Within r2SCAN+U, a configurationally random alloy of GdTi0.5Sc0.5O3 (No. 62) is found to have a mixing enthalpy of 4.6 meV per atom, a ΔH_mix/[x(1 − x)] of 0.093 eV per shared site, a net spin magnetic moment per atom of 1.30 μB per atom, a ρ of 6.86 g/cm³ and a relative excess volume V^E/V_Vegard of 0.0 %.

Within r2SCAN, a random alloy of CdGe0.25Si0.75P2 (I-42d) is found to have a mixing enthalpy of 0.9 meV per atom, a ΔH_mix/[x(1 − x)] of 0.019 eV per shared site, a ρ of 4.12 g/cm³ and a relative excess volume V^E/V_Vegard of 0.0 %.

Within r2SCAN+rVV10, a configurationally random alloy of GaSeS (S content 10.4%) (No. 194) is found to have a mixing enthalpy of 1.8 meV per atom, a ΔH_mix/[x(1 − x)] of 0.039 eV per shared site, a ρ of 4.91 g/cm³ and a relative excess volume V^E/V_Vegard of 0.2 %.

A random alloy of Cd0.733Sr0.267CN2 (R-3m) was studied in r2SCAN, where its mixing enthalpy equals 10.2 meV per atom, its ΔH_mix/[x(1 − x)] equals 0.208 eV per shared site, its ρ equals 4.29 g/cm³ and its relative excess volume V^E/V_Vegard equals -0.6 %.

Within r2SCAN, a configurationally random alloy of LaSc0.75Pd0.25O3 (No. 62) is found to have a mixing enthalpy of 12.1 meV per atom, a ΔH_mix/[x(1 − x)] of 0.322 eV per shared site, a net spin magnetic moment per atom of 0.02 μB per atom, a ρ of 6.19 g/cm³ and a relative excess volume V^E/V_Vegard of 0.1 %.

Within r2SCAN+U, a configurationally random alloy of Ca0.75Y0.25VO3 (No. 62) is found to have a mixing enthalpy of -7.4 meV per atom, a ΔH_mix/[x(1 − x)] of -0.198 eV per shared site, a net spin magnetic moment per atom of 0.00 μB per atom, a ρ of 4.62 g/cm³ and a relative excess volume V^E/V_Vegard of -0.3 %.

A random alloy of Ta0.75Cr0.25 (Im-3m) was studied in r2SCAN, where its mixing enthalpy equals 119.1 meV per atom, its ΔH_mix/[x(1 − x)] equals 0.635 eV per shared site, its ρ equals 14.73 g/cm³ and its relative excess volume V^E/V_Vegard equals 0.5 %.

A configurationally random alloy of Y5Ge0.75In2.25 (No. 193) was studied in r2SCAN, where its mixing enthalpy equals 3.6 meV per atom, its ΔH_mix/[x(1 − x)] equals 0.052 eV per shared site, its ρ equals 5.55 g/cm³ and its relative excess volume V^E/V_Vegard equals 0.0 %.

Within r2SCAN, a configurationally random alloy of Ta1.5Zr1.5AlC2 (No. 194) is found to have a mixing enthalpy of 1.0 meV per atom, a ΔH_mix/[x(1 − x)] of 0.008 eV per shared site, a ρ of 8.79 g/cm³ and a relative excess volume V^E/V_Vegard of -0.7 %.

A configurationally random alloy of In0.933Ru0.067Sb (No. 216) was studied in r2SCAN+rVV10, where its mixing enthalpy equals 18.8 meV per atom, its ΔH_mix/[x(1 − x)] equals 0.604 eV per shared site, its net spin magnetic moment per atom equals 0.00 μB per atom, its ρ equals 5.77 g/cm³ and its relative excess volume V^E/V_Vegard equals -0.1 %.

Within r2SCAN, a random alloy of LuNb0.9Ta0.1O4 (C2/c) is found to have a mixing enthalpy of 0.1 meV per atom, a ΔH_mix/[x(1 − x)] of 0.009 eV per shared site, a ρ of 7.95 g/cm³ and a relative excess volume V^E/V_Vegard of 0.0 %.

Within r2SCAN, a configurationally random alloy of Ru0.5Ni0.5Si (No. 198) is found to have a mixing enthalpy of -52.9 meV per atom, a ΔH_mix/[x(1 − x)] of -0.423 eV per shared site, a ρ of 7.44 g/cm³ and a relative excess volume V^E/V_Vegard of 0.0 %.

Within r2SCAN+U, a configurationally random alloy of Ni0.25Co0.75Ta2O6 (No. 136) is found to have a mixing enthalpy of 0.1 meV per atom, a ΔH_mix/[x(1 − x)] of 0.005 eV per shared site, a ρ of 8.33 g/cm³ and a relative excess volume V^E/V_Vegard of 0.0 %.

Within r2SCAN, a configurationally random alloy of Ag0.1Cu0.9GaO2 (No. 166) is found to have a mixing enthalpy of 4.6 meV per atom, a ΔH_mix/[x(1 − x)] of 0.203 eV per shared site, a ρ of 6.41 g/cm³ and a relative excess volume V^E/V_Vegard of 0.0 %.

A configurationally random alloy of HgTeS (S content 37.1%) (No. 216) was studied in r2SCAN+rVV10, where its mixing enthalpy equals 17.9 meV per atom, its ΔH_mix/[x(1 − x)] equals 0.153 eV per shared site, its ρ equals 7.85 g/cm³ and its relative excess volume V^E/V_Vegard equals -0.5 %.

Within r2SCAN, a random alloy of Zr0.625Ti0.375O2 (P21/c) is found to have a mixing enthalpy of 26.2 meV per atom, a ΔH_mix/[x(1 − x)] of 0.335 eV per shared site, a ρ of 5.32 g/cm³ and a relative excess volume V^E/V_Vegard of 1.5 %.

Within r2SCAN, a configurationally random alloy of V0.25Ti0.75B2 (No. 191) is found to have a mixing enthalpy of 5.7 meV per atom, a ΔH_mix/[x(1 − x)] of 0.091 eV per shared site, a ρ of 4.68 g/cm³ and a relative excess volume V^E/V_Vegard of -0.1 %.

Within r2SCAN, a configurationally random alloy of (Lu0.9In0.1)2Si2O7 (No. 12) is found to have a mixing enthalpy of 1.4 meV per atom, a ΔH_mix/[x(1 − x)] of 0.085 eV per shared site, a ρ of 6.12 g/cm³ and a relative excess volume V^E/V_Vegard of 0.0 %.

Within r2SCAN, a configurationally random alloy of TiHf (Hf content 75%) (No. 194) is found to have a mixing enthalpy of 28.9 meV per atom, a ΔH_mix/[x(1 − x)] of 0.154 eV per shared site, a ρ of 11.46 g/cm³ and a relative excess volume V^E/V_Vegard of 0.6 %.

Within r2SCAN, a random alloy of AgGa0.367Al0.633O2 (R-3m) is found to have a mixing enthalpy of 4.5 meV per atom, a ΔH_mix/[x(1 − x)] of 0.078 eV per shared site, a ρ of 6.67 g/cm³ and a relative excess volume V^E/V_Vegard of 0.0 %.